Calculated properties

Crystal; Symmetry; Functional; Result
trigonal ordered Cd0.5Hg0.5S; P3m1, #156; SevenNet-l3i5 (machine-learned potential); "cell volume (4 atoms) 106.8 Å³; volume per atom 26.70 Å³"
tetragonal FeSe3Sn; I-4m2, #119; r²SCAN+rVV10; "unit cell volume 947.2 Å³; number of formula units Z 8"
rhombohedral O3PbZr; R-3, #148; r²SCAN; unit cell volume (hexagonal axes, 30 atoms) 524.1 Å³
tetragonal Al2CO; P-4m2, #115; LDA; "cell volume V (4 atoms) 43.09 Å³; volume per atom 10.77 Å³"
BeCdPo2; Pmn21; HISS+SOC; volume of the conventional unit cell (8 atoms) 247.3 Å³
orthorhombic Br3CrNa; Pnma, #62; HSE06+D3; conventional cell volume (20 atoms) 486.4 Å³
tetragonal AuK3Na2O2Te; P-4m2, #115; LDA; "unit cell volume 223.6 Å³; number of atoms in the cell 9; volume per atom 24.84 Å³"
cubic Ru6SnY12; Im-3, #204; r²SCAN; unit-cell volume (Z = 2) 960.6 Å³
herzenbergite (SSn); -; rVV10; "volume of the unit cell 207.7 Å³; number of atoms in the cell 8; volume per atom 25.96 Å³"
tetragonal ordered Sr0.5Ca0.5S3; P-4, #81; PBEsol; "unit cell volume 162.3 Å³; number of atoms in the cell 8"
orthorhombic CoIrNiTi; Pmmm, #47; PBE; "unit cell volume 50.74 Å³; number of atoms in the cell 4"
orthorhombic Fe3Mo; Pmmn, #59; SevenNet-0 (machine-learned potential); "volume of the conventional unit cell 95.90 Å³; number of atoms in the cell 8; volume per atom 11.99 Å³"
tetragonal O4TiZr; I4_1/a, #88; rigid-ion Morse (force field); "volume of the unit cell 263.0 Å³; number of formula units Z 4"
K2AcLaS4; P2/m; r²SCAN; "unit cell volume 241.8 Å³; number of atoms in the cell 8; volume per atom 30.23 Å³"
MgNi2F6; P-31m; r²SCAN; "volume of the conventional unit cell 96.93 Å³; number of formula units Z 1; volume per atom 10.77 Å³"
monoclinic Br2Te2Zn3; Cm, #8; r²SCAN+rVV10; "unit-cell volume 817.9 Å³; number of atoms in the cell 28"
Hf2WCrN2; P4mm; PBE; volume of the conventional unit cell (Z = 1) 75.64 Å³
rhombohedral Cl2Hf3N2; R3m, #160; r²SCAN+rVV10; "unit-cell volume (hexagonal axes) 320.9 Å³; number of atoms in the cell 21; volume per atom 15.28 Å³"
tetragonal Co2Si2Zr; I4/mmm, #139; PBEsol; "cell volume V 131.5 Å³; number of atoms in the cell 10; volume per atom 13.15 Å³"
hexagonal AgHf4N2Sn; P-6m2, #187; PBEsol; "unit cell volume 127.9 Å³; number of atoms in the cell 8"
La2O2Te; I4/mmm; SevenNet-l3i5+D3(BJ) (machine-learned potential); unit cell volume (Z = 2) 217.4 Å³
orthorhombic MgRuSn; Fdd2, #43; r²SCAN; "volume of the conventional unit cell 407.8 Å³; number of formula units Z 8"
tetragonal ordered Ga0.6Al0.4N; I-4m2, #119; PET-OMat-S (machine-learned potential); "volume of the conventional unit cell (20 atoms) 226.0 Å³; volume per atom 11.30 Å³"
MnIrPtAl; F-43m; MACE-MPA-0 (machine-learned potential); "cell volume V 229.8 Å³; number of atoms in the cell 16"